Computed values

## Fe3Ge2 (R-3m)
PBEsol results
unit cell volume (hexagonal axes): 388.2 Å³
number of atoms in the cell: 30

## AgGaO2 (silver gallium oxide) (P4/mmm)
vdW-DF-C09 results
unit cell volume (4 atoms): 50.57 Å³

## L1₀-ordered AuAg
PW91 results
unit cell volume (Z = 1): 35.95 Å³

## CdAs (cadmium arsenide) (I4/mmm)
r2SCAN+rVV10 results
unit cell volume: 230.3 Å³
number of atoms in the cell: 8
volume per atom: 28.79 Å³

## RbSc2Hf4B10O2 (P3m1)
r²SCAN results
unit cell volume: 206.7 Å³
number of atoms in the cell: 19

## LiSiSe2 (P2/c)
r2SCAN+rVV10 results
unit cell volume (Z = 8): 704.6 Å³
volume per atom: 22.02 Å³

## K4Ag2Au2Se3S (Imm2)
MACE-MPA-0 (machine-learned potential) results
unit cell volume (24 atoms): 677.0 Å³
volume per atom: 28.21 Å³

## HfMn3Zn8 (P3m1)
PBEsol results
unit cell volume (Z = 1): 167.5 Å³

## Ga3AsO6 (R3m)
r2SCAN+rVV10 results
unit cell volume (hexagonal axes, Z = 3): 355.8 Å³
volume per atom: 11.86 Å³

## NaLiMo2O6 (sodium lithium molybdenum oxide) (R32)
PBEsol results
unit cell volume (hexagonal axes): 327.4 Å³
number of formula units Z: 3

## Th2OsSi2 (thorium osmium silicide) (C2/m)
r2SCAN+rVV10 results
unit cell volume: 429.8 Å³
number of formula units Z: 4

## ThNiPt2 (Pnma)
r²SCAN results
unit cell volume: 286.7 Å³
number of formula units Z: 4